La<sub>2</sub>Au<sub>6</sub>Sn (P-3m1)
functional: r2SCAN meta-GGA
energy above hull: 33 meV/atom
cohesive energy: 4.21 eV/atom
states at Fermi level: 0.41 per eV per atom
unenhanced Sommerfeld coefficient: 8.73 mJ/(mol K²)
density: 12.85 g/cm³
formation energy with spin-orbit coupling: -0.695 eV/atom

CoV, (110)-oriented film, thickness ≈ 10 Å
functional: PBEsol+DMFT
electronic heat capacity coefficient γ: 23.92 mJ/(mol K²)

TiTa<sub>4</sub> (R-3m), biaxially strained by -3.6% in the (0001) plane, cell otherwise fixed
functional: PBEsol+DMFT
electronic heat capacity coefficient γ: 18.660 mJ/(mol K²)

Zn<sub>0.53</sub>Al<sub>0.24</sub>In<sub>0.23</sub>O<sub>1.235</sub> glass
functional: r2SCAN+rVV10
remark: a learned potential made the glass
vibrational entropy at 300 K: 2.53 k_B per atom
zero-point energy: 66.6 meV/atom

Yb<sub>2</sub>IrIn<sub>8</sub> (P4/mmm)
functional: r2SCAN meta-GGA
vibrational entropy (50 K): 85 J/(mol K)
vibrational entropy (100 K): 218 J/(mol K)
vibrational entropy (200 K): 389 J/(mol K)
vibrational entropy (298 K): 496 J/(mol K)
vibrational entropy (600 K): 685 J/(mol K)
vibrational entropy (1000 K): 825 J/(mol K)

InAlSe3 (R3c)
functional: DFT (PBEsol)
lowest optical phonon at the zone centre (negative if imaginary): 65.16 cm⁻¹
mean linear thermal expansion coefficient at 300 K: 10.55 10⁻⁶/K
mean Grüneisen parameter at 300 K: 1.284
heat capacity at constant pressure at 300 K: 119.55 J/(mol K)
entropy at 298.15 K: 179.05 J/(mol K)

CoCu<sub>8</sub> (I4/mmm)
functional: PBEsol+DMFT
electronic heat capacity coefficient γ: 48.186 mJ/(mol K²)

ZrTiSi<sub>2</sub> (Pmc2<sub>1</sub>), double counting: fixed, bands: r2scan, kelvin: 600
functional: r2SCAN+DMFT at 600 K with a fixed double counting
magnetic ions' share of the states at the poorer edge of the gap by DMFT, taken as 0 if there is no gap or a wide band sets it: 0.00 %
electronic heat capacity coefficient by DMFT: 2.668 mJ/(mol K²)